Simulation summary

Formula; Space group; Case; Theory; Result; experimental value
YbAgSi; P-62m; (0001) surface, ending in Ag3Si2 over Yb3Si; DFT (r2SCAN); work function φ 4.8 eV; -
ZnSO4·H2O; C2/c, monoclinic; -; DFT (r2SCAN); "energy above the ground-state hull 0.0 meV/atom; energy of cohesion 4.02 eV per atom; mass density 3.36 g/cc"; density = 3.2 g/cm³ (298 K)